Simulation summary

When Au2NiPd8 (space group P-1) is calculated with DFT (r2SCAN), the convex hull distance ΔE_hull is 19 meV atom⁻¹, the energy of cohesion is 4.06 eV/atom, the N(EF) is 0.87 per eV per atom, the Sommerfeld constant without mass enhancement is 22.4 mJ/(mol K²), the theoretical density is 13.01 g/cm^3 and the ΔEf with SOC is -0.035 eV/atom.
When AgIn5La (space group P4/mmm) is calculated with DFT (r2SCAN), the convex hull distance ΔE_hull is 11 meV atom⁻¹, the energy of cohesion is 3.04 eV/atom, the N(EF) is 0.44 per eV per atom, the Sommerfeld constant without mass enhancement is 7.28 mJ/(mol K²) and the theoretical density is 7.53 g/cm^3.
We ran DFT (r2SCAN) on AlInLa (space group Immm) and found that its convex hull distance ΔE_hull is 19 meV atom⁻¹, its energy of cohesion is 3.89 eV/atom, its N(EF) is 0.49 per eV per atom, its Sommerfeld constant without mass enhancement is 3.48 mJ/(mol K²) and its theoretical density is 5.63 g/cm^3.
When BaFP (space group Cmcm) is calculated with DFT (r2SCAN), the convex hull distance ΔE_hull is 25 meV atom⁻¹, the energy of cohesion is 4.67 eV/atom, the N(EF) is 0.20 per eV per atom, the Sommerfeld constant without mass enhancement is 1.38 mJ/(mol K²) and the theoretical density is 4.62 g/cm^3.
We ran DFT (r2SCAN) on FeGeO (space group Amm2) and found that its convex hull distance ΔE_hull is 300 meV atom⁻¹, its energy of cohesion is 4.46 eV/atom, its N(EF) is 0.27 per eV per atom, its Sommerfeld constant without mass enhancement is 1.95 mJ/(mol K²) and its theoretical density is 6.09 g/cm^3.
When Zr3Ni (space group P4/mmm) is calculated with PBEsol+DMFT, the Sommerfeld coefficient is 7.700 mJ/(mol K²).
We ran DFT (r2SCAN) on CrRh2Zn (space group Fm-3m) and found that its convex hull distance ΔE_hull is 0.0 meV atom⁻¹, its energy of cohesion is 4.28 eV/atom, its N(EF) is 0.37 per eV per atom, its Sommerfeld constant without mass enhancement is 3.44 mJ/(mol K²) and its theoretical density is 10.02 g/cm^3.
When SrIrCl6 (space group C2/c) is calculated with r²SCAN+rVV10, the vib. entropy (50 K) is 41.6 J/(mol K), the vib. entropy (100 K) is 104.8 J/(mol K), the vib. entropy (200 K) is 208.0 J/(mol K), the vib. entropy (298 K) is 279.2 J/(mol K), the vib. entropy (600 K) is 412.8 J/(mol K) and the vib. entropy (1000 K) is 513.6 J/(mol K).